Calculated properties

[r2SCAN] Pt₁₂AgIn₃ in P4/mmm: energy above hull (E_hull) = 22 meV atom⁻¹, cohesion energy = 5.20 eV per atom, density of states at the Fermi level = 0.94 per eV per atom, band-structure Sommerfeld coefficient γ_band = 35.5 mJ/(mol K²), volumetric mass density = 18.06 g/cm^3, formation enthalpy with spin-orbit coupling = -0.285 eV per atom
[r2SCAN] Co₃CuAl₄ in P4/mmm: energy above hull (E_hull) = 5 meV atom⁻¹, cohesion energy = 4.52 eV per atom, density of states at the Fermi level = 0.23 per eV per atom, band-structure Sommerfeld coefficient γ_band = 4.40 mJ/(mol K²), volumetric mass density = 6.14 g/cm^3